First-principles data

Compound & Space group & Functional & Result \\
\hline
CrTeSe & P3m1 & r²SCAN+rVV10 & unit cell volume (3 atoms) 69.90 Å³ \\
PrPtPdIn & P63mc & PBEsol & unit cell volume (Z = 2) 163.3 Å³ \\
trigonal Hg2SSe & P3m1 & PET-OMat-S (machine-learned potential) & unit cell volume (8 atoms) 231.1 Å³; volume per atom 28.89 Å³ \\
In2HgS4 thiospinel & - & LDA & unit cell volume 1250 Å³; number of formula units Z 8; volume per atom 22.32 Å³ \\
orthorhombic HgCa3 & Pnma & PBE & unit cell volume 569.0 Å³; number of formula units Z 4 \\
trigonal Bi2Hg4LiCs & P3m1 & r²SCAN & unit cell volume (8 atoms) 261.7 Å³ \\
TiMoVN3 & Imm2 & PET-OMat-S (machine-learned potential) & unit cell volume 114.5 Å³; number of formula units Z 2; volume per atom 9.541 Å³ \\
delafossite CuGaO2 & - & PBEsol & unit cell volume (hexagonal axes, 12 atoms) 130.7 Å³ \\
TaRh3 & P63/mmc & PBEsol & unit cell volume 113.8 Å³; number of formula units Z 2; volume per atom 14.23 Å³ \\
hexagonal Pd6Sr2Sb3 & P-62m & r²SCAN & unit cell volume (11 atoms) 242.4 Å³ \\
orthorhombic ThSc8CsGe2N6 & Pmmn & r²SCAN & unit cell volume (36 atoms) 618.1 Å³ \\
trigonal BiNaKFr & P-3m1 & PET-MAD-S 1.6 (machine-learned potential) & unit cell volume (8 atoms) 366.9 Å³ \\
tetragonal Ta2ZrHfGe2 & I4mm & r²SCAN+SOC & unit cell volume (12 atoms) 221.0 Å³; volume per atom 18.41 Å³ \\
rhombohedral SnGeSi6 & R3m & GFN1-xTB (tight binding) & unit cell volume (hexagonal axes) 557.4 Å³; number of formula units Z 3 \\
TiGeO4 & F-43m & MACE-MPA-0 (machine-learned potential) & unit cell volume 554.7 Å³; number of formula units Z 4 \\
tetragonal Al5NbTa2 & I4/mmm & PET-OMAD-S (machine-learned potential) & unit cell volume (Z = 2) 256.4 Å³; volume per atom 16.03 Å³ \\
hexagonal Rh3Cr & P-6m2 & MACE-MPA-0 (machine-learned potential) & unit cell volume 54.41 Å³; number of atoms in the cell 4 \\
trigonal Mo3TiS6Te2 & P3m1 & rVV10 & unit cell volume (12 atoms) 248.1 Å³ \\
BaMgBi2O5 & Immm & MACE-MPA-0 (machine-learned potential) & unit cell volume (Z = 2) 279.2 Å³ \\
orthorhombic SiSe2 & Ibam & r²SCAN+D3(BJ) & unit cell volume (12 atoms) 335.6 Å³ \\
tetragonal Sn2V5Nb & P-4m2 & PET-OMat-S (machine-learned potential) & unit cell volume (8 atoms) 127.9 Å³ \\
monoclinic InSc2SbTe6 & Cm & rVV10 & unit cell volume (Z = 2) 646.3 Å³ \\
tetragonal Pd4ScCa2Ge3 & P-4m2 & SCAN+rVV10 & unit cell volume 189.0 Å³; number of formula units Z 1 \\
tetragonal GaHgTe2 & I4/mcm & r²SCAN & unit cell volume 468.9 Å³; number of atoms in the cell 16; volume per atom 29.31 Å³ \\